DFT results

NiZn with indium occupying 2 out of 10 zinc sites was studied in r2SCAN meta-GGA, where its volume change relative to the constituent elements equals -9.93 %, its formation energy equals -0.2033 eV/atom and its E(compound) − E(competing phases) equals 0.0442 eV/atom.
Within r2SCAN meta-GGA, Cu6Sn5 with Pb on 2 of 10 Sn sites is found to have a volume change relative to the constituent elements of -5.46 %, a formation energy of -0.000206 eV/atom and an E(compound) − E(competing phases) of 0.037 eV/atom.
Cu10Sb3 with lead occupying 1 out of 6 antimony sites was studied in r2SCAN meta-GGA, where its volume change relative to the constituent elements equals -10.7 %, its formation energy equals 0.1022 eV/atom and its E(compound) − E(competing phases) equals 0.103 eV/atom.
Ag3Sn with Ni on 1 of 18 Ag sites and Zn on 1 of 6 Sn sites was studied in r2SCAN meta-GGA, where its volume change relative to the constituent elements equals -4.97 %, its formation energy equals 0.00723 eV/atom and its E(compound) − E(competing phases) equals 0.044 eV/atom.
PtSn4 with lead occupying 2 out of 16 tin sites was studied in r2SCAN meta-GGA, where its volume change relative to the constituent elements equals -3.94 %, its formation energy equals -0.2957 eV/atom and its E(compound) − E(competing phases) equals 0.0235 eV/atom.
Ag5Zn8 with nickel occupying 4 out of 10 silver sites was studied in r2SCAN meta-GGA (remark: it fails the test of stability), where its volume change relative to the constituent elements equals -2.78 %, its formation energy equals -0.0999 eV/atom and its E(compound) − E(competing phases) equals 0.037 eV/atom.
Within r2SCAN meta-GGA, Au3Zn with iron occupying 7 out of 24 gold sites (remark: it fails the test of stability) is found to have a volume change relative to the constituent elements of -0.314 %, a formation energy of -0.0664 eV/atom and an E(compound) − E(competing phases) of 0.066 eV/atom.
solid PdAl2 was studied in r2SCAN meta-GGA, where its volume change relative to the constituent elements equals 9.94 %, its formation energy equals -184.5 kJ/mol and its E(compound) − E(competing phases) equals 11.4 kJ/mol.
solid Ni3Sn was studied in r2SCAN meta-GGA, where its volume change relative to the constituent elements equals -15.2 %, its formation energy equals -61.2 kJ/mol, its E(compound) − E(competing phases) equals 2.92 kJ/mol, its Young's modulus E equals 198 GPa, its bulk modulus of elasticity equals 187 GPa and its shear modulus G equals 75 GPa.
solid CoSn2 was studied in r2SCAN meta-GGA, where its volume change relative to the constituent elements equals -17.8 %, its formation energy equals 7.44 kJ/mol and its E(compound) − E(competing phases) equals 9.9 kJ/mol.
Au2Bi was studied in r2SCAN meta-GGA, where its volume change relative to the constituent elements equals -10.1 %, its formation energy equals 5.16 kJ/mol and its E(compound) − E(competing phases) equals 5.1 kJ/mol.
Ni2Al3 with In on 1 of 12 Al sites was studied in r2SCAN meta-GGA, where its volume change relative to the constituent elements equals -2.98 %, its formation energy equals -0.594 eV/atom and its E(compound) − E(competing phases) equals 0.024 eV/atom.
Cu9Al4 with Bi on 3 of 16 Al sites was studied in r2SCAN meta-GGA (remark: it fails the test of stability), where its volume change relative to the constituent elements equals -5.92 %, its formation energy equals -0.108 eV/atom and its E(compound) − E(competing phases) equals 0.090 eV/atom.
Within r2SCAN meta-GGA, CuSn with platinum occupying 2 out of 10 copper sites is found to have a volume change relative to the constituent elements of -4.77 %, a formation energy of -0.190 eV/atom and an E(compound) − E(competing phases) of -0.0024 eV/atom.
Within r2SCAN meta-GGA, Cu6Sn5 with bismuth occupying 4 out of 10 tin sites (remark: it fails the test of stability) is found to have a volume change relative to the constituent elements of -8.39 %, a formation energy of 0.0496 eV/atom and an E(compound) − E(competing phases) of 0.078 eV/atom.
AuSn4 co-doped with Pt (2 of 4 Au sites) and In (6 of 16 Sn sites) was studied in r2SCAN meta-GGA, where its volume change relative to the constituent elements equals -2.35 %, its formation energy equals -0.231 eV/atom and its E(compound) − E(competing phases) equals 0.034 eV/atom.